Simulation summary

Ba$_{2}$PbB$_{6}$O$_{12}$ (R$\bar{3}$, rhombohedral) / r2SCAN shifted to the HSE06 gap with spin–orbit coupling / direct optical absorption onset E$_{onset}$ at 1 μm⁻¹ 5.15 eV / theoretical excess of the optical onset over the energy gap 0.19 eV / direct optical absorption onset E$_{onset}$ at 10 μm⁻¹ 5.15 eV / direct contribution to the absorption coefficient at 589 nm 0.00 per μm / ideal solar cell efficiency for a 0.5 μm thick absorber with direct absorption only 0.0 %
SrPt5Ga2 (Immm) / r²SCAN / principal EFG component V$_{zz}$ at the Sr site 2.84 ×10²¹ V/m² / Sr quadrupolar asymmetry parameter η$_{Q}$ 0.32 / magnitude of the Sr quadrupole coupling constant 20.9 MHz / highest Sr NQR frequency 3.46 MHz / principal EFG component V$_{zz}$ at the Ga site 6.31 ×10²¹ V/m² / Ga quadrupolar asymmetry parameter η$_{Q}$ 0.98
double perovskite Ba$_{2}$SmSbO$_{6}$ / HSE06 (remark: 4f levels left out) / theoretical electronic band gap 5.83 eV
SrZn$_{3}$O$_{4}$ (Pm$\bar{3}$m, cubic) / vdW-DF-C09 / polycrystalline Poisson's ratio ν (Hill average) 0.270 / longitudinal sound velocity v$_{l}$ (polycrystalline) 6.370 km/s / transverse wave speed c$_{T}$ in a polycrystalline solid 3.578 km/s / Debye characteristic temperature from elastic data 519.3 K
ordered CoGa$_{0.25}$Al$_{0.75}$(001) slab (Pmmm, orthorhombic), top layer CoGa, then CoAl and, on the other side, top layer CoAl, then CoAl and CoAl / r²SCAN / γ$_{avg}$ 2.04 J m⁻² / directionally averaged mean tensile surface stress f 2.4 N/m
ordered Zr$_{3}$Ge$_{0.5}$Si$_{0.5}$(104) slab (Amm2, orthorhombic) / r²SCAN / γ$_{surf}$ 1.84 J m⁻²
Al2Mo3O12 (Pbcn), holes / r2SCAN with spin–orbit coupling / S at carrier concentration 1e+18 cm⁻³ and T = 900 K 823 uV/K / S at carrier concentration 1e+19 cm⁻³ and T = 900 K 625 uV/K / S at carrier concentration 1e+20 cm⁻³ and T = 900 K 427 uV/K / S at carrier concentration 1e+21 cm⁻³ and T = 900 K 232 uV/K
ZnIn$_{6}$Sb$_{2}$ (P$\bar{6}$2m, hexagonal) / r2SCAN+rVV10 / Fermi-level density of states g(E$_{F}$) in the presence of SOC 0.46 per eV per atom